Computed values

DFT (PBEsol) predicts that cubic magnesium oxide (MgO) (#225) (-2.4% (001) biaxial strain) has a density of 3.690 g/cm³, a mean distance to the nearest neighbour of 2.058 Å, a shortest distance from Mg to its first shell of neighbours of 2.058 Å, a longest distance from Mg to its first shell of neighbours of 2.142 Å and a strain normal to the (001) plane of 1.590 %. As measured, unstrained MgO (Fm-3m) has a density of 3.58 g/cm³ (Irtran 5).
DFT (r2SCAN) predicts that Sc2TiVC4 (Pmmn) (no spin) has a density of 4.49 g/cm³, a cohesive energy of 6.68 eV/atom and a states at Fermi level of 0.234 per eV per atom.
DFT (PBEsol) predicts that monoclinic CdZn3Se4 (#8) has a density of 5.446 g/cm³, a mean distance to the nearest neighbour of 2.465 Å, a lattice constant a of 15.07 Å, a lattice constant b of 4.052 Å, a lattice constant c of 7.039 Å and a β of the conventional cell of 117.7 °.
DFT (r2SCAN) gives tetragonal FeMn5Si2 (#115) a density of 7.05 g/cm³, a cohesive energy of 3.99 eV/atom and a states at Fermi level of 0.34 per eV per atom.
DFT (r2SCAN) predicts that orthorhombic Pd3Fe (#59) has a density of 10.83 g/cm³, a cohesive energy of 4.39 eV/atom and a states at Fermi level of 0.414 per eV per atom.
r2SCAN+U gives monoclinic Mn4Ca5O10 (#5) a density of 4.00 g/cm³.
DFT (r2SCAN) predicts that Sc2PdPt (P4/mmm) has a density of 9.13 g/cm³, an energy above competing phases of 20 meV/atom, a cohesive energy of 5.57 eV/atom and a states at Fermi level of 0.57 per eV per atom.
DFT (PBE) gives NbO-type molybdenum mononitride a density of 7.90 g/cm³, a cohesive energy of 6.15 eV/atom and a states at Fermi level of 0.43 per eV per atom. In the lab, MoN (hexagonal) shows a density of 9.2 g/cm³ (298 K).
DFT (r2SCAN) predicts that trigonal Zn2BeY2Si (#156) has a density of 5.11 g/cm³, an energy above competing phases of 127 meV/atom, a cohesive energy of 3.73 eV/atom and a states at Fermi level of 0.33 per eV per atom.
DFT (r2SCAN) gives monoclinic V2NiS4 (#12) (NM calculation) a density of 4.65 g/cm³, a cohesive energy of 4.63 eV/atom and a states at Fermi level of 0.648 per eV per atom.
r2SCAN+D4 gives orthorhombic AsOBr3 (#62) a density of 3.78 g/cm³ and an energy above competing phases of 86 meV/atom.
DFT (r2SCAN) gives tetragonal CsFrSe2 (#119) a density of 3.65 g/cm³ and an energy above competing phases of 141 meV/atom.